Calculated properties

| crystal | space group | theory | remark | bulk/shear modulus ratio | longitudinal wave velocity [km/s] | S-wave velocity VS [km/s] | average sound velocity [km/s] | Debye temperature (ΘD) [K] | κph,min [W/(m K)] |
|---|---|---|---|---|---|---|---|---|---|
| Y2IrPdGa4 | Amm2 | r²SCAN | metallic, and in good metals electrons carry most of the heat | 2.25 | 4.53 | 2.39 | 2.67 | 303 | 0.75 |
| Co2MnS4 | Imma | r²SCAN | metallic, and in good metals electrons carry most of the heat | 1.81 | 5.76 | 3.25 | 3.61 | 427 | 1.1 |